When RuRhCo6 (space group Pmm2) (+2% biaxial strain in the (001) plane) is calculated with PET-OMat-S (machine-learned potential), the energy relative to the unstrained cell is 10.49 meV/atom and the mean in-plane stress, positive in tension is 6.944 GPa.

When AgSb (space group P-1, #2) is calculated with r2SCAN meta-GGA, the permittivity at 633 nm (ε1) is 2.2 and the permittivity at 633 nm (ε2) is 23.

When MgCd4Te5 (space group R3m) is calculated with HSE06 with spin–orbit coupling, the undoped Seebeck coefficient with scattering by density of states (900 K) is -840 μV/K.

We ran r2SCAN shifted to the HSE06 gap on Ga2AlCrS6 (space group C2/c) and found that its calculated onset above band gap is 0.26 eV, its onset of direct absorption at 10 per μm is 3.09 eV, its direct absorption at 589 nm is 0.00 per μm and its efficiency of an ideal solar cell 0.5 μm thick by direct absorption is 11.3 %.